MgZr5Zn3 (P63/mcm) by DFT-r2SCAN -> magnetic moment per formula unit 0.00 μB
Mn5Si3-type Y5Si3 by DFT-r2SCAN -> total magnetic moment per formula unit 0.00 μB
IrN2 (P21/c) by r2SCANh -> total magnetic moment per formula unit 0.00 μB
LaPd8Cu4 (I4/mmm, tetragonal) by DFT-r2SCAN -> total magnetic moment 0.00 μB/formula unit
LuCBr (C2/m, monoclinic) by r2SCAN+rVV10 -> total spin moment per formula unit 0.00 μB
NbO(SeO3)F (Pca2_1, orthorhombic) by r2SCAN+rVV10 -> net magnetic moment 0.00 μB per formula unit
zinc-blende MgTe by DFT-HSE06 -> total magnetic moment per formula unit 0.00 μB
Hf3Ni3Pt9In (P-6m2) by DFT-r2SCAN (remark: the magnetic order is undecided) -> net magnetic moment per f.u. 0.82 Bohr magnetons
Cs2Rh2NiS4 (Fmmm) by DFT-r2SCAN (remark: another spin order may be lower) -> magnetic moment 2.00 μB/formula unit
Zr3Fe2Rh (P4/mmm, tetragonal) by DFT-r2SCAN -> total magnetic moment 1.19 μB/formula unit
V3InO6 (R3, rhombohedral) by DFT-HSE06 (remark: another spin order may be lower) -> magnetic moment per formula unit 6.0 μB
Ni2Ge (P6_3/mmc, hexagonal) by DFT-r2SCAN -> total magnetic moment per formula unit 0.00 μB